DFT results

crystal & symmetry & theory & result \\
\hline
Xe & Im-3m & DFT (LDA) & volume of the unit cell 100.9 Å³; number of atoms in the cell 2 \\
As$_2$GeSc$_4$Te$_4$ & No. 10 & r2SCAN+rVV10 & volume of the unit cell (11 atoms) 283.9 Å³; volume per atom 25.81 Å³ \\
B$_2$FeSiTa$_4$ & No. 140 & DFT (r2SCAN) & volume of the unit cell 419.2 Å³; number of formula units Z 4 \\
AlCuTa & No. 74 & DFT (r2SCAN) & volume of the unit cell (Z = 4) 171.8 Å³ \\
Al$_2$RhTi & No. 156 & DFT-PBEsol & volume of the unit cell (Z = 1) 60.70 Å³; volume per atom 15.18 Å³ \\
AsPtSr & No. 187 & DFT-PBEsol & volume of the unit cell (Z = 1) 69.17 Å³ \\
ordered InP$_{0.5}$As$_{0.5}$ & No. 31 & PET-OMat-S+D3(BJ) (machine-learned potential) & volume of the unit cell (8 atoms) 216.1 Å³ \\
CdPb$_4$STe$_4$ & No. 166 & PET-OMAD-S (machine-learned potential) & volume of the unit cell (hexagonal axes, Z = 3) 913.0 Å³ \\
CuC$_2$NH$_2$I & No. 2 & HSE06+D3 & volume of the unit cell (14 atoms) 215.7 Å³ \\
Mn5Co2 & R-3m & DFT (r2SCAN) & volume of the unit cell (hexagonal axes) 267.5 Å³; number of atoms in the cell 21 \\
IrLa$_2$O$_6$Zn & No. 14 & hybrid DFT (HSE06) & volume of the unit cell 251.3 Å³; number of atoms in the cell 20; volume per atom 12.56 Å³ \\
C$_2$K$_2$O$_6$Zn & No. 166 & r2SCAN+rVV10 & volume of the unit cell (hexagonal axes, Z = 3) 388.1 Å³ \\
perovskite O$_3$RuY & - & SevenNet-0 (machine-learned potential) & volume of the unit cell 235.2 Å³; number of formula units Z 4 \\
In3GaPAs3 & Pmm2 & optB88-vdW & volume of the unit cell (8 atoms) 221.5 Å³ \\
As$_2$Li$_2$MgZn & No. 115 & MACE-MPA-0 (machine-learned potential) & volume of the unit cell 114.0 Å³; number of formula units Z 1; volume per atom 19.00 Å³ \\
double perovskite Ba$_2$CdO$_6$W & - & DFT-PBEsol & volume of the unit cell 579.7 Å³; number of formula units Z 4 \\